Within r²SCAN+rVV10, Mo2Te3Se [P3m1] is found to have a Mo root mean square displacement (1D RMSD) at 298 K of 0.074 Å, a Te root mean square displacement (1D RMSD) at 298 K of 0.079 Å and a Se root mean square displacement (1D RMSD) at 298 K of 0.080 Å.
monoclinic Au7Ca2Ge2 [C2/m] was studied in r2SCAN, where its EFG tensor eigenvalue Vzz for Ca equals 2.41 ×10²¹ V/m², its quadrupole asymmetry parameter for calcium equals 0.48, its magnitude of e²qQ/h at the Ca site equals 2.38 MHz, its highest-frequency Ca NQR line equals 0.497 MHz and its EFG tensor eigenvalue Vzz for Ge equals 2.32 ×10²¹ V/m².